Computed values

[OFR2] Ti3ReAu2 (P4/mmm): cell volume V = 96.79 Å³, number of atoms in the cell = 6, volume per atom = 16.13 Å³
[r²SCAN+rVV10] Rb₈HBr₃Cl₄ (R-3m): unit cell volume (hexagonal axes, Z = 3) = 1747 Å³
[PBE] SmCrGe (Pnma): unit cell volume (Z = 4) = 252.8 Å³
[r2SCAN] Ag₂TiIn intermetallic (I4/mmm): volume of the unit cell = 145.3 Å³, number of formula units Z = 2, volume per atom = 18.16 Å³
[PBE] Ta₃In intermetallic (Fm-3m): unit cell volume (16 atoms) = 302.6 Å³
[HSE03] Pd₂AgAl intermetallic (P4/mmm): cell volume V (4 atoms) = 60.91 Å³
[PBEsol] Ba₂MgGe₂O₇ (P-42₁m): unit cell volume (Z = 2) = 386.3 Å³
[OFR2] AuBiO₂ (gold bismuth oxide) (P2₁/m): unit-cell volume (8 atoms) = 137.4 Å³
[PBE] HfTa2NbC4 (Cmmm): cell volume (Z = 2) = 184.2 Å³
[r2SCAN] SrO₂ (strontium oxide) (I4/mmm): unit-cell volume = 83.52 Å³, number of formula units Z = 2, volume per atom = 13.92 Å³
[r2SCAN] Na₂MoO₂S₂ (C2/c): unit-cell volume (Z = 4) = 587.8 Å³
[r²SCAN+rVV10] ScBr₃ (scandium bromide) (R-3): unit cell volume (hexagonal axes, 24 atoms) = 718.1 Å³, volume per atom = 29.92 Å³
[HSE06] Mg2CdZnTe4 (I-42m): unit cell volume (32 atoms) = 1051 Å³, volume per atom = 32.86 Å³
[HSE06] Sc₃Ag₃VS₈ (scandium silver vanadium sulfide) (R-3m) (remark: doubtful): unit-cell volume (hexagonal axes, 45 atoms) = 902.3 Å³
[r²SCAN+U] LiScPuCl₆ (lithium scandium plutonium chloride) (P-31c): volume of the conventional unit cell = 456.7 Å³, number of atoms in the cell = 18
[PET-OMat-S (machine-learned potential)] RuCo₄In₂Ga intermetallic (I4mm): cell volume V = 445.2 Å³, number of formula units Z = 4